First-principles data

- ZrPu$_3$Na$_4$S$_8$ (R$\bar{3}$m): r2SCAN Fermi-level density of states g(E$_F$) in the presence of SOC 0.74 per eV per atom
- PdCoSb$_2$ (P$\bar{3}$m1): r2SCAN Fermi-level density of states g(E$_F$) in the presence of SOC 0.48 per eV per atom
- SnPd$_4$B (Cmc2$_1$): r2SCAN Fermi-level density of states g(E$_F$) in the presence of SOC 0.36 per eV per atom
- YbRbS$_2$ (R$\bar{3}$m): r²SCAN+rVV10 Fermi-level density of states g(E$_F$) in the presence of SOC 0.51 per eV per atom
- Au$_9$Ag$_2$Pd (P4/mmm): r2SCAN Fermi-level density of states g(E$_F$) in the presence of SOC 0.25 per eV per atom
- ordered Zr$_{0.75}$Ti$_{0.25}$Sb (R3): r2SCAN Fermi-level density of states g(E$_F$) in the presence of SOC 0.47 per eV per atom
- Ag$_5$SbTe$_6$ (C2/m): r²SCAN+rVV10 Fermi-level density of states g(E$_F$) in the presence of SOC 0.50 per eV per atom
- ZnBi$_{12}$O$_{20}$ sillenite: r2SCAN Fermi-level density of states g(E$_F$) in the presence of SOC 0.52 per eV per atom
- GaHf$_4$Si$_3$ (Pmm2): r2SCAN Fermi-level density of states g(E$_F$) in the presence of SOC 0.35 per eV per atom
- BiCuPd$_2$ (P4/mmm): r2SCAN Fermi-level density of states g(E$_F$) in the presence of SOC 0.35 per eV per atom
- IrVNb$_2$ (P4$_2$/mmc): r2SCAN Fermi-level density of states g(E$_F$) in the presence of SOC 0.68 per eV per atom, binding energy per atom relative to free atoms (SOC included) 6.38 eV/atom
- Sc$_2$Y$_2$CSb$_2$ (I4/mmm): r2SCAN Fermi-level density of states g(E$_F$) in the presence of SOC 0.56 per eV per atom
- BiAuPd$_3$ (P2$_1$/m): r2SCAN Fermi-level density of states g(E$_F$) in the presence of SOC 0.44 per eV per atom
- BiSn$_4$In$_2$ (Cmmm): r2SCAN Fermi-level density of states g(E$_F$) in the presence of SOC 0.52 per eV per atom
- HfBiSe (C2/m): r²SCAN+rVV10 Fermi-level density of states g(E$_F$) in the presence of SOC 0.32 per eV per atom
- SnAu$_6$Ag (Amm2): r2SCAN Fermi-level density of states g(E$_F$) in the presence of SOC 0.31 per eV per atom
- Ag5SbSe5 (C2/m): r2SCAN Fermi-level density of states g(E$_F$) in the presence of SOC 0.37 per eV per atom
- Zn$_7$Cu$_2$Pt$_2$ (Imm2): r2SCAN Fermi-level density of states g(E$_F$) in the presence of SOC 0.27 per eV per atom, binding energy per atom relative to free atoms (SOC included) 2.87 eV/atom
- SnAuBa$_2$Se$_5$ (Cmc2$_1$): r²SCAN+rVV10 Fermi-level density of states g(E$_F$) in the presence of SOC 0.22 per eV per atom
- Au$_6$Sc$_5$Y (Immm): r2SCAN Fermi-level density of states g(E$_F$) in the presence of SOC 0.65 per eV per atom
- Co$_3$Ta$_4$Y$_2$C$_3$ (C2/c): r2SCAN Fermi-level density of states g(E$_F$) in the presence of SOC 0.42 per eV per atom, binding energy per atom relative to free atoms (SOC included) 6.68 eV/atom
- Ba8IrAu2Zn (P2/m): r2SCAN Fermi-level density of states g(E$_F$) in the presence of SOC 0.66 per eV per atom
- TaV4W5 (P4/mmm): r2SCAN Fermi-level density of states g(E$_F$) in the presence of SOC 0.84 per eV per atom, binding energy per atom relative to free atoms (SOC included) 6.46 eV/atom
- BaAuAl (P4/nmm): r2SCAN Fermi-level density of states g(E$_F$) in the presence of SOC 0.56 per eV per atom
- AuYSi (P6$_3$/mmc): r2SCAN Fermi-level density of states g(E$_F$) in the presence of SOC 0.44 per eV per atom
- Au$_6$Ge$_2$Sb (C2/m): r2SCAN Fermi-level density of states g(E$_F$) in the presence of SOC 0.36 per eV per atom
- SnGaBa$_4$ (P$\bar{1}$): r2SCAN Fermi-level density of states g(E$_F$) in the presence of SOC 0.35 per eV per atom
- Mg3Au4In4 (Immm): r2SCAN Fermi-level density of states g(E$_F$) in the presence of SOC 0.34 per eV per atom
- NaPt5Ge2 (Immm): r2SCAN Fermi-level density of states g(E$_F$) in the presence of SOC 0.32 per eV per atom
- Y3Ru2Ir (P4/mmm): r2SCAN Fermi-level density of states g(E$_F$) in the presence of SOC 0.49 per eV per atom, binding energy per atom relative to free atoms (SOC included) 5.62 eV/atom
- Bi$_2$La$_2$O$_7$ (Fd$\bar{3}$m): r2SCAN Fermi-level density of states g(E$_F$) in the presence of SOC 0.48 per eV per atom
- SnAgLa (P$\bar{6}$m2): r2SCAN Fermi-level density of states g(E$_F$) in the presence of SOC 0.60 per eV per atom